Ag3SbS4 (Pmn2_1) by r2SCAN shifted to the HSE06 gap → zero-frequency electronic refractive index 2.69, ion-clamped dielectric constant 7.23, refractive index at a wavelength of 589 nm 2.88, long-wavelength refractive-index anisotropy 0.049, birefringence value (Δn) at λ = 589 nm 0.128, energy at which direct absorption first reaches 1 per micrometre 1.26 eV
CuC6N2H16Br4 (P-1) by a test of r2SCAN+rVV10's magnetic order (no splitting calculated) (remark: not an altermagnet) → mean AM spin splitting at the HSE06 level 0.000 eV